Within PBEsol+DMFT, the (11-20) facet of nickel cobalt germanide NiCo2Ge2 (No. 187) (film 5.8 angstroms in thickness) (remark: not the ground state) is found to have a γ of 38.820 mJ/(mol K²).
Within PBEsol+DMFT, the cobalt nickel arsenide CoNiAs (No. 129) is found to have a γ of 2.508 mJ/(mol K²).
Sc3CoPt2 intermetallic (No. 123) (pressurized to 12 GPa) was studied in PBEsol+DMFT, where its γ equals 12.882 mJ/(mol K²).
Within PBEsol+DMFT, the (100) facet of RhCo2Ni intermetallic (No. 139) (film 5.4 angstroms in thickness) is found to have a γ of 111.84 mJ/(mol K²).
the strontium manganese nitride SrMn2N3 (No. 63) (-2.25% equibiaxial strain in (010), other strain components zero) was studied in PBEsol+DMFT, where its γ equals 22.104 mJ/(mol K²).
W3CoNi4 intermetallic (No. 123) was studied in PBEsol+DMFT, where its γ equals 62.048 mJ/(mol K²).
NiPd4In (Cmmm) (at 1.5 GPa) was studied in PBEsol+DMFT, where its γ equals 27.960 mJ/(mol K²).
Within PBEsol+DMFT, RhGa (Pm-3m) (on the lattice of CoGa) is found to have a γ of 1.250 mJ/(mol K²).
Within PBEsol+DMFT, Ta5VRhSb (Pmm2) is found to have a γ of 31.160 mJ/(mol K²).
Within PBEsol+DMFT, TiNiIrSn intermetallic (No. 119) is found to have a γ of 28.196 mJ/(mol K²).
HfNb3CN3 (No. 221) was studied in PBEsol+DMFT, where its γ equals 10.104 mJ/(mol K²).
LaCrO4 (I41/a) was studied in PBEsol+DMFT, where its γ equals 34.332 mJ/(mol K²).
The (100) facet of TaCo4Ga3 intermetallic (No. 139) (film 4.1 angstroms in thickness) was studied in PBEsol+DMFT, where its γ equals 27.600 mJ/(mol K²).
Co2Rh3NiAl6 intermetallic (No. 6) was studied in PBEsol+DMFT, where its γ equals 15.02 mJ/(mol K²).
the tungsten chromium boride W3CrB4 (No. 44) was studied in PBEsol+DMFT, where its γ equals 10.744 mJ/(mol K²).
Pd3Sn (I4/mmm) was studied in PBEsol+DMFT, where its γ equals 2.844 mJ/(mol K²).
Co3Ni2 intermetallic (No. 164) was studied in PBEsol+DMFT, where its γ equals 65.35 mJ/(mol K²).
Within PBEsol+DMFT, SrPtNi4 intermetallic (No. 187) is found to have a γ of 57.738 mJ/(mol K²).
the niobium chromium carbide NbCr3C4 (No. 221) was studied in PBEsol+DMFT, where its γ equals 57.128 mJ/(mol K²).
The (001) facet of hafnium molybdenum germanide HfMoGe (No. 62) (film 8.3 angstroms in thickness) was studied in PBEsol+DMFT, where its γ equals 4.260 mJ/(mol K²).
Within PBEsol+DMFT, the (100) surface of BaRhPdSb2 (P4/nmm) (4.7 Å film) is found to have a γ of 7.070 mJ/(mol K²).
TiWMoCo intermetallic (No. 44) was studied in PBEsol+DMFT, where its γ equals 15.332 mJ/(mol K²).
Within PBEsol+DMFT, NbAu2 intermetallic (No. 71) is found to have a γ of 4.197 mJ/(mol K²).
Ta3Cr intermetallic (No. 123) was studied in PBEsol+DMFT, where its γ equals 14.320 mJ/(mol K²).